Calculations on Sr2ZnBiAs in Cmc21 with r²SCAN+rVV10 yield a ΔE_f of -1.01 eV per atom. Calculations on Pd4Zn5Zr(1 1 0) surface in P4/mmm, no. 123 (8.7 Å film) with HSE06 hybrid DFT yield a calculated energy gap of 0.00 eV.